Simulation summary

[OFR2] Ti5Ru [P4/mmm]: cell volume = 96.46 Å³, number of atoms in the cell = 6
[PET-OMAD-S (machine-learned potential)] BaZnIn [C2/m]: cell volume V (12 atoms) = 333.2 Å³
[PBE] IrCo4Al7 [Pmmm]: cell volume V (Z = 1) = 179.2 Å³
[HSE06] MgTiRuIr [Imm2]: cell volume (8 atoms) = 115.0 Å³, volume per atom = 14.37 Å³
[r2SCAN] TmRh6Si4 [P-6m2]: conventional cell volume = 156.9 Å³, number of atoms in the cell = 11
[r2SCAN] AgCu2GaS4 [Pmn21]: cell volume = 308.0 Å³, number of formula units Z = 2
[PET-MAD-S 1.6 (machine-learned potential)] Ag4In [C2/m] (remark: doubtful): cell volume (10 atoms) = 182.2 Å³
[PBEsol] LiBa4B3N6 [Im-3m]: unit cell volume = 469.3 Å³, number of atoms in the cell = 28